Computed values

| Compound | Space group | Theory | Remark | Formation energy [eV/atom] |
|---|---|---|---|---|
| orthorhombic Hf$_2$VSi$_2$Ge | Cmmm, orthorhombic | r2SCAN+SOC | - | -0.33 |
| Ga2C | P-1 | r²SCAN | - | 0.06 |
| monoclinic MnAl$_7$W$_8$O$_{32}$ | Cm, monoclinic | r2SCAN+U | - | -2.60 |
| MgZn5S3Se3 | P3m1 | r2SCAN-L | - | -0.96 |
| monoclinic PtNbSe$_4$ | P2/m, monoclinic | rVV10 | - | -0.44 |
| hexagonal Y$_3$Sc$_2$Sn$_3$ | P6$_3$/mcm, hexagonal | r²SCAN | - | -0.84 |
| monoclinic Ga$_2$Al$_4$N$_3$P$_3$ | Cm, monoclinic | PBEsol | - | -0.66 |
| L12 PdCu3 | Pm-3m | r²SCAN | - | -0.10 |
| tetragonal Ag$_5$FBr$_4$ | I4/mmm, tetragonal | r²SCAN | - | -0.61 |
| trigonal Y$_3$GeS$_2$ | P$\bar{3}$m1, trigonal | PBEsol | - | -1.75 |
| monoclinic BeZnS$_2$ | Cm, monoclinic | vdW-DF-cx | doubtful: it includes the strain energy of another functional's geometry | -1.04 |
| monoclinic Ca$_2$Pd$_2$TeSeO$_{12}$ | C2, monoclinic | HSE06 | - | -1.26 |
| Sm3Co6Sn5 | Immm | PBEsol | - | -0.38 |
| orthorhombic Ti$_3$AlB$_4$ | Pmmm, orthorhombic | PBEsol | - | -0.91 |
| monoclinic ZnPb$_3$Sn$_2$Te$_6$ | C2/m, monoclinic | PET-OMAD-S (machine-learned potential) | - | -0.29 |
| rhombohedral SnGe$_2$Pb$_5$ | R3m, rhombohedral | PBEsol | - | 0.27 |